Simulation summary

r2SCAN run on amorphous Fe79B11Si10 (remark: a learned potential made the glass) finished: harmonic lattice specific heat CV at 500 K = 0.491 kJ/(kg K), harmonic lattice specific heat CV at 600 K = 0.499 kJ/(kg K)
PBEsol run on trigonal CuAsSe (P-3m1, no. 164) finished: lowest zone-center optical phonon frequency (negative if imaginary) = 49.05 cm^-1, phonon resistivity ρph perpendicular to c at room temperature = 43.29 μΩ-cm, ρph(300 K) along c = 60.76 μΩ-cm, λep = 0.479, conduction-electron mean free path at room temperature = 5.290 nm
r2SCAN+rVV10 with HSE06 band edges run on P63mc GaN(11-20) on I4/mmm Ba4Sb2O(001) finished: VBO (film relative to the substrate) = -2.31 eV, CBO (film relative to the substrate) = -0.07 eV
r2SCAN+rVV10 run on orthorhombic CsLaCdTe3 (Cmcm, no. 63) finished: effective mass of electrons = 0.71 mₑ
r2SCAN+rVV10 run on tetragonal Ge5Te4Se (I4/mmm, no. 139) finished: energy above the hull (EAH) = 70 meV per atom, E_coh = 3.34 eV per atom, ρ = 6.24 g/cc, formation energy per atom including spin-orbit coupling = -0.027 eV per atom
r2SCAN with spin–orbit coupling run on S (P3221), holes finished: Seebeck coefficient S at T = 600 K and doping concentration 1e+18 cm⁻³ = 722 μV/K, Seebeck coefficient S at T = 600 K and doping concentration 1e+19 cm⁻³ = 524 μV/K, Seebeck coefficient S at T = 600 K and doping concentration 1e+20 cm⁻³ = 329 μV/K, Seebeck coefficient S at T = 600 K and doping concentration 1e+21 cm⁻³ = 146 μV/K
HSE06 run on MgLu3O (Pm-3m) finished: lowest zone-center optical phonon frequency (negative if imaginary) = 101.7 cm^-1
r2SCAN run on ZrPd5Al4 (P4/mmm) finished: bulk modulus of elasticity = 164 GPa
r2SCAN+rVV10 run on orthorhombic BaI2 (Pnma) finished: slope of Eg versus pressure = -139 meV/GPa, calculated band gap volume deformation potential = 3.34 eV, calculated rate of change of the minimum vertical gap with the natural logarithm of volume = 3.34 eV, bulk modulus of elasticity = 24.1 GPa
r2SCAN run on trigonal SrMg2O3 (P-3m1, no. 164) finished: W_adh with Ag(111) (DFT, r²SCAN) = 0.39 J/m2, γ_int with Ag(111) (r2SCAN) = 1.06 J/m2, r2SCAN wetting ratio with Ag(111) = 0.22
r2SCAN run on hexagonal ScNi3Ga2 (P6/mmm, no. 191) (remark: metallic, and in good metals electrons carry most of the heat) finished: Pugh's ratio B/G = 1.73, longitudinal acoustic velocity = 6.07 km/s, vt = 3.47 km/s, vm = 3.86 km/s, TD = 478 K, amorphous limit of the lattice thermal conductivity = 1.3 W m-1 K-1
r2SCAN+rVV10 run on AlGaN2(010) [wurtzite (10-10)] on an InGaN2(100) [wurtzite (11-20)] substrate, fit 2 finished: interfacial work of separation = 1.59 J/m2, minimum atom–atom distance between film and substrate = 1.96 Å, dipole-induced potential shift at the interface = 0.566 eV
G0W0+BSE run on tetragonal Na2ScGaS4 (I-4, no. 82) finished: binding energy of the lowest zero-momentum exciton = 0.766 eV, lowest dipole-allowed exciton energy = 3.972 eV, refractive index at 589 nm including excitonic effects = 2.127
r2SCAN run on orthorhombic Sc3SiC (Cmcm, no. 63) finished: site-projected magnetic moment of Si = -0.04 μB
r2SCAN run on tetragonal SmFeSi (P4/nmm, no. 129) finished: Sm 5d electron count per atom (filled states) = 2.3, samarium 5d band centre (filled states only, Fermi level at zero) = -2.21 eV, Fe 3d electron count per atom (filled states) = 6.8, iron 3d band centre (filled states only, Fermi level at zero) = -2.58 eV, Si 3p electron count per atom (filled states) = 3.2, silicon 3p band centre (filled states only, Fermi level at zero) = -2.99 eV
HSE06 with spin–orbit coupling run on orthorhombic PbBrCl (Pnma, no. 62), positive charge carriers (holes) finished: max. power factor/τ (T = 300 K) = 15 ×10¹⁰ W/(m K² s), max. power factor/τ (T = 600 K) = 28 ×10¹⁰ W/(m K² s), max. power factor/τ (T = 900 K) = 30 ×10¹⁰ W/(m K² s)
r2SCAN run on monoclinic BaAu11Si (C2/m, no. 12) finished: DOS at EF = 0.25 per eV per atom
a dielectric-dependent hybrid with spin–orbit coupling run on interface of AgTaO3 with YScO3 (substrate: La0.5Bi0.5ScO3(001)) (remark: this method failed a lab check: barrier for electrons) finished: CBO (second layer relative to the first layer) = 2.538 eV
r2SCAN run on orthorhombic Sm2Ni2In (Cmmm, no. 65) finished: cell volume per atom = 21.2 Å^3/atom
r2SCAN run on orthorhombic MnIr3Ga2 (Cmmm, no. 65) finished: average Bader volume per Mn atom = 9.4 Å^3, average Bader volume per Ir atom = 18.2 Å^3, average Bader volume per Ga atom = 9.7 Å^3
PET-OMat-S+D3(BJ) (machine-learned potential) run on monoclinic ScO2 (C2/m, no. 12) (remark: without LO-TO splitting) finished: ω_max(Γ) = 925 cm^-1
HSE06 run on monoclinic Ca2AlVO5 (Cm, no. 8) finished: high-frequency dielectric constant = 3.70, refr. index = 1.92, n_max − n_min = 0.198, reflectance R (hν < Eg) = 0.100, electronic polarisability = 12.2 Å³ per formula unit
r2SCAN run on tetragonal FePdPt2 (P4/mmm, no. 123) finished: site-projected magnetic moment of Fe = 3.36 μB, site-projected magnetic moment of Pd = 0.19 μB, site-projected magnetic moment of Pt = 0.35 μB
r2SCAN+U run on monoclinic NiCr2ZrO6 (Pc, no. 7) finished: highest magnetic moment on any atom = 2.41 μB, magnetization = 0.00 T, min(E_non-FM) − EFM = -39 meV per magnetic atom